Co2Pt [Immm]
functional: r2SCAN
spectral reflectance R(λ) at 450 nm: 62 %
spectral reflectance R(λ) at 550 nm: 65 %
spectral reflectance R(λ) at 633 nm: 63 %
spectral reflectance R(λ) at 650 nm: 65 %

AcRePO [P4/nmm, no. 129]
functional: r2SCAN
spectral reflectance R(λ) at 450 nm: 19 %
spectral reflectance R(λ) at 550 nm: 39 %
spectral reflectance R(λ) at 633 nm: 27 %
spectral reflectance R(λ) at 650 nm: 26 %

Au2GaBi2 [C2/m]
functional: r2SCAN
spectral reflectance R(λ) at 450 nm: 72 %
spectral reflectance R(λ) at 550 nm: 71 %
spectral reflectance R(λ) at 633 nm: 72 %
spectral reflectance R(λ) at 650 nm: 72 %

ZrCo2Al5 [I4/mmm]
functional: r2SCAN
spectral reflectance R(λ) at 450 nm: 44 %
spectral reflectance R(λ) at 550 nm: 47 %
spectral reflectance R(λ) at 633 nm: 48 %
spectral reflectance R(λ) at 650 nm: 49 %

antiperovskite Fe3SnC
functional: r2SCAN
spectral reflectance R(λ) at 450 nm: 45 %
spectral reflectance R(λ) at 550 nm: 46 %
spectral reflectance R(λ) at 633 nm: 45 %
spectral reflectance R(λ) at 650 nm: 46 %

La6Mg23Ge [Fm-3m, no. 225]
functional: r2SCAN
spectral reflectance R(λ) at 450 nm: 64 %
spectral reflectance R(λ) at 550 nm: 67 %
spectral reflectance R(λ) at 633 nm: 69 %
spectral reflectance R(λ) at 650 nm: 68 %

Pd9Au2Bi [P4/mmm]
functional: r2SCAN
spectral reflectance R(λ) at 450 nm: 58 %
spectral reflectance R(λ) at 550 nm: 62 %
spectral reflectance R(λ) at 633 nm: 65 %
spectral reflectance R(λ) at 650 nm: 66 %

SrZn4Si2 [Cmmm]
functional: r2SCAN
spectral reflectance R(λ) at 450 nm: 62 %
spectral reflectance R(λ) at 550 nm: 61 %
spectral reflectance R(λ) at 633 nm: 57 %
spectral reflectance R(λ) at 650 nm: 56 %

ZrMn2Si2 [I4/mmm, no. 139]
functional: r2SCAN
spectral reflectance R(λ) at 450 nm: 44 %
spectral reflectance R(λ) at 550 nm: 52 %
spectral reflectance R(λ) at 633 nm: 53 %
spectral reflectance R(λ) at 650 nm: 53 %

IrPdSi2 [Pmc21, no. 26]
functional: r2SCAN
spectral reflectance R(λ) at 450 nm: 47 %
spectral reflectance R(λ) at 550 nm: 41 %
spectral reflectance R(λ) at 633 nm: 45 %
spectral reflectance R(λ) at 650 nm: 46 %

Nb3Ni [Cmmm, no. 65]
functional: r2SCAN
spectral reflectance R(λ) at 450 nm: 54 %
spectral reflectance R(λ) at 550 nm: 63 %
spectral reflectance R(λ) at 633 nm: 70 %
spectral reflectance R(λ) at 650 nm: 71 %

Ba4LaBi3O12 [Im-3m]
functional: r2SCAN
spectral reflectance R(λ) at 450 nm: 17 %
spectral reflectance R(λ) at 550 nm: 18 %
spectral reflectance R(λ) at 633 nm: 16 %
spectral reflectance R(λ) at 650 nm: 17 %

LuNbB4 [P6/mmm, no. 191]
functional: r2SCAN
spectral reflectance R(λ) at 450 nm: 49 %
spectral reflectance R(λ) at 550 nm: 52 %
spectral reflectance R(λ) at 633 nm: 54 %
spectral reflectance R(λ) at 650 nm: 54 %

Sr3Pd4Al2 [C2/m, no. 12]
functional: r2SCAN
spectral reflectance R(λ) at 450 nm: 44 %
spectral reflectance R(λ) at 550 nm: 55 %
spectral reflectance R(λ) at 633 nm: 66 %
spectral reflectance R(λ) at 650 nm: 68 %

Hf3TaAl8 [R3m]
functional: r2SCAN
spectral reflectance R(λ) at 450 nm: 58 %
spectral reflectance R(λ) at 550 nm: 58 %
spectral reflectance R(λ) at 633 nm: 57 %
spectral reflectance R(λ) at 650 nm: 57 %

Hf3Cu4Sn4 [I-42m, no. 121]
functional: r2SCAN
spectral reflectance R(λ) at 450 nm: 48 %
spectral reflectance R(λ) at 550 nm: 48 %
spectral reflectance R(λ) at 633 nm: 53 %
spectral reflectance R(λ) at 650 nm: 54 %

Y3Ru2Rh [P4/mmm, no. 123]
functional: r2SCAN
spectral reflectance R(λ) at 450 nm: 38 %
spectral reflectance R(λ) at 550 nm: 43 %
spectral reflectance R(λ) at 633 nm: 50 %
spectral reflectance R(λ) at 650 nm: 51 %

Mn8Ru [I4/mmm]
functional: r2SCAN
spectral reflectance R(λ) at 450 nm: 56 %
spectral reflectance R(λ) at 550 nm: 57 %
spectral reflectance R(λ) at 633 nm: 56 %
spectral reflectance R(λ) at 650 nm: 55 %

Ba2ScPd4Sn3 [P-4m2, no. 115]
functional: r2SCAN
spectral reflectance R(λ) at 450 nm: 41 %
spectral reflectance R(λ) at 550 nm: 52 %
spectral reflectance R(λ) at 633 nm: 49 %
spectral reflectance R(λ) at 650 nm: 51 %

Ni3Sn-type MoRh3
functional: r2SCAN
spectral reflectance R(λ) at 450 nm: 73 %
spectral reflectance R(λ) at 550 nm: 68 %
spectral reflectance R(λ) at 633 nm: 67 %
spectral reflectance R(λ) at 650 nm: 67 %

Zr2Si2SeS [P4mm, no. 99]
functional: r2SCAN
spectral reflectance R(λ) at 450 nm: 42 %
spectral reflectance R(λ) at 550 nm: 43 %
spectral reflectance R(λ) at 633 nm: 41 %
spectral reflectance R(λ) at 650 nm: 41 %

La2Ni4AlSi [P-3m1, no. 164]
functional: r2SCAN
spectral reflectance R(λ) at 450 nm: 49 %
spectral reflectance R(λ) at 550 nm: 52 %
spectral reflectance R(λ) at 633 nm: 56 %
spectral reflectance R(λ) at 650 nm: 56 %

La3Pd7Au2 [R-3m, no. 166]
functional: r2SCAN
spectral reflectance R(λ) at 450 nm: 53 %
spectral reflectance R(λ) at 550 nm: 54 %
spectral reflectance R(λ) at 633 nm: 55 %
spectral reflectance R(λ) at 650 nm: 55 %

LaNi2Cu9 [I41/amd]
functional: r2SCAN
spectral reflectance R(λ) at 450 nm: 58 %
spectral reflectance R(λ) at 550 nm: 59 %
spectral reflectance R(λ) at 633 nm: 63 %
spectral reflectance R(λ) at 650 nm: 64 %